## LaAgSi2 in P21/m
r²SCAN results
interband contribution to ε_2 at 0.5 eV: 36
interband contribution to ε_2 at 0.75 eV: 31
interband contribution to ε_2 at 1 eV: 26
interband contribution to ε_2 at 1.25 eV: 25
interband contribution to ε_2 at 1.5 eV: 24
interband contribution to ε_2 at 2 eV: 22

## rhombohedral ordered SnS₀.₂₅Se₀.₇₅ in R3̄m
PET-OMat-S (machine-learned potential) results
formation enthalpy: -0.43 eV/atom